## Ti2NbAl9 [P-3m1, no. 164]
PET-OMAD-S (machine-learned potential) results
unit cell volume (Z = 1): 185.6 Å³

## MnCuAl4 [I422, no. 97]
PBE results
unit cell volume (12 atoms): 184.9 Å³
volume per atom: 15.41 Å³